Calculated properties

formula, space group, functional, remark, result
Ga2 O5 Ti1, #15, r²SCAN, -, electronic dielectric constant 4.97; ionic contribution to the dielectric constant 63.5; index of refraction (n) 2.23; birefringence δ 0.143; normal-incidence reflectance below the band gap 0.145; electronic part of the polarisability (α_el) 11.0 Å³ per formula unit
MnPt3Se8, R-3m, HSE06, -, electronic dielectric constant 15.3; index of refraction (n) 3.91; birefringence δ 1.454; normal-incidence reflectance below the band gap 0.351; electronic part of the polarisability (α_el) 53.2 Å³ per formula unit
F6 Ge2 Sr1, #12, r2SCAN and r2SCAN+rVV10, -, electronic dielectric constant 2.60; ionic contribution to the dielectric constant 4.42; index of refraction (n) 1.61; birefringence δ 0.150; normal-incidence reflectance below the band gap 0.055; electronic part of the polarisability (α_el) 12.0 Å³ per formula unit
Ba1 S3 Sr1 Zn1, #62, r2SCAN and r2SCAN+rVV10, -, electronic dielectric constant 4.96; ionic contribution to the dielectric constant 6.48; index of refraction (n) 2.23; birefringence δ 0.017; normal-incidence reflectance below the band gap 0.145; electronic part of the polarisability (α_el) 20.2 Å³ per formula unit
Ba3In(BO3)3, R-3, HSE06, -, electronic dielectric constant 3.12; index of refraction (n) 1.77; birefringence δ 0.017; normal-incidence reflectance below the band gap 0.077; electronic part of the polarisability (α_el) 21.9 Å³ per formula unit
Ag1 La3 Se7 Sn1, #173, HSE06, -, electronic dielectric constant 7.69; index of refraction (n) 2.77; birefringence δ 0.003; normal-incidence reflectance below the band gap 0.221; electronic part of the polarisability (α_el) 52.5 Å³ per formula unit
MgSnF6, R-3, HSE06, -, electronic dielectric constant 1.98; index of refraction (n) 1.41; birefringence δ 0.003; normal-incidence reflectance below the band gap 0.029; electronic part of the polarisability (α_el) 6.28 Å³ per formula unit
Ba1 O2 Zn1, #33, r²SCAN, has imaginary modes, electronic dielectric constant 3.90; ionic contribution to the dielectric constant 8.40; index of refraction (n) 1.97; birefringence δ 0.079; normal-incidence reflectance below the band gap 0.107; electronic part of the polarisability (α_el) 8.00 Å³ per formula unit
Ba1 Hf1 S4 Sr1, #107, HSE06, -, electronic dielectric constant 5.84; index of refraction (n) 2.42; birefringence δ 0.092; normal-incidence reflectance below the band gap 0.172; electronic part of the polarisability (α_el) 27.2 Å³ per formula unit
As2 Ca1 H4 O8, #2, HSE06, -, electronic dielectric constant 2.66; index of refraction (n) 1.63; birefringence δ 0.060; normal-incidence reflectance below the band gap 0.057; electronic part of the polarisability (α_el) 13.9 Å³ per formula unit
Ag1 S3 Sr1 Y1, #12, HSE06, -, electronic dielectric constant 5.64; index of refraction (n) 2.37; birefringence δ 0.026; normal-incidence reflectance below the band gap 0.166; electronic part of the polarisability (α_el) 20.3 Å³ per formula unit
Mg4 O5 V1, #87, "HSE06, on the structure from r2SCAN+U", -, electronic dielectric constant 3.34
Fe1 Ge1 S1, #14, r²SCAN, -, electronic dielectric constant 21.1; ionic contribution to the dielectric constant 12.7; index of refraction (n) 4.59; birefringence δ 0.408; normal-incidence reflectance below the band gap 0.413; electronic part of the polarisability (α_el) 8.72 Å³ per formula unit
As1 Mn1 O8 Y2, #119, r2SCAN+U and HSE06, -, electronic dielectric constant 3.64; ionic contribution to the dielectric constant 7.19; index of refraction (n) 1.91; birefringence δ 0.183; normal-incidence reflectance below the band gap 0.097; electronic part of the polarisability (α_el) 17.5 Å³ per formula unit
Na4OBr2, I4/mmm, HSE06, -, electronic dielectric constant 2.73; index of refraction (n) 1.65; birefringence δ 0.001; normal-incidence reflectance below the band gap 0.061; electronic part of the polarisability (α_el) 13.1 Å³ per formula unit
Hf1 O4 Sn1, #13, r²SCAN, -, electronic dielectric constant 4.23; min ω_opt(Γ) 117 1/cm; ω_max(Γ) with LO–TO splitting 761 1/cm
As1 Se3 Si1, #148, r2SCAN and r2SCAN+rVV10, -, electronic dielectric constant 8.34; ionic contribution to the dielectric constant 5.57; index of refraction (n) 2.89; birefringence δ 0.706; normal-incidence reflectance below the band gap 0.236; electronic part of the polarisability (α_el) 21.9 Å³ per formula unit
Mn3 O8 Sn1, #186, HSE06, -, electronic dielectric constant 5.63; index of refraction (n) 2.37; birefringence δ 0.437; normal-incidence reflectance below the band gap 0.166; electronic part of the polarisability (α_el) 19.1 Å³ per formula unit
In3 Sb1 Se6, #11, r2SCAN and r2SCAN+rVV10, has imaginary modes, electronic dielectric constant 12.7; index of refraction (n) 3.57; birefringence δ 0.517; normal-incidence reflectance below the band gap 0.316; electronic part of the polarisability (α_el) 49.0 Å³ per formula unit; wavenumber of the highest-lying longitudinal polar phonon 218 1/cm
M-type GdTaO4, C2/c, HSE06, -, electronic dielectric constant 4.15; index of refraction (n) 2.04; birefringence δ 0.103; normal-incidence reflectance below the band gap 0.116; electronic part of the polarisability (α_el) 9.27 Å³ per formula unit
Na2 O10 Sm2 Ti3, #139, HSE06, -, electronic dielectric constant 4.26; index of refraction (n) 2.06; birefringence δ 0.113; normal-incidence reflectance below the band gap 0.121; electronic part of the polarisability (α_el) 25.5 Å³ per formula unit
F5 O1 Ti2, #154, HSE06, -, electronic dielectric constant 4.14; index of refraction (n) 2.03; birefringence δ 0.408; normal-incidence reflectance below the band gap 0.116; electronic part of the polarisability (α_el) 13.7 Å³ per formula unit
As1 Cd2 P3 Sn2, #5, r2SCAN and r2SCAN+rVV10, -, electronic dielectric constant 11.4; ionic contribution to the dielectric constant 2.70; index of refraction (n) 3.37; birefringence δ 0.063; normal-incidence reflectance below the band gap 0.294; electronic part of the polarisability (α_el) 38.3 Å³ per formula unit
B1 F4 Tl1, #62, r²SCAN, -, electronic dielectric constant 2.30; ionic contribution to the dielectric constant 6.84; index of refraction (n) 1.52; birefringence δ 0.005; normal-incidence reflectance below the band gap 0.042; electronic part of the polarisability (α_el) 6.65 Å³ per formula unit